DFT results

Compound	Symmetry	Method	Unit cell volume [Å³]	Number of atoms in the cell	Volume per atom [Å³]
Li3MgGe	Cmcm	r2SCAN+rVV10	334.2	20	16.71